{"formula": "La2MnGaO6", "sg": "P21/c", "xc": "r2SCAN+U", "n(La 5d) per atom summed over filled states": 1.1, "band center ε_5d − E_VBM of occupied La states [eV]": -3.88, "n(La 4f) per atom summed over filled states": 0.2, "band center ε_4f − E_VBM of occupied La states [eV]": -3.03, "n(Mn 3d) per atom summed over filled states": 4.9, "band center ε_3d − E_VBM of occupied Mn states [eV]": -4.11}
{"formula": "Nb-Ni-Zn compound NbNi₄Zn₃", "sg": "R-3m", "xc": "DFT (r2SCAN)", "n(Nb 4d) per atom summed over filled states": 4.6, "occupied Nb 4d band centre relative to E_F [eV]": -3.18, "n(Ni 3d) per atom summed over filled states": 9.0, "occupied Ni 3d band centre relative to E_F [eV]": -2.08, "n(Zn 3d) per atom summed over filled states": 10, "occupied Zn 3d band centre relative to E_F [eV]": -7.41}